Computed values

MgZnSnF6 (P312), (10-10) surface, ending in half a plane of SnF2 over Zn, from the bulk band edges by HSE06 => CBM depth below vacuum 1.82 eV
K3Na(SO4)2 (P-3m1), (11-20) surface, ending in 2 O over K3NaS2O4, from the bulk band edges by r²SCAN => CBM depth below vacuum 0.48 eV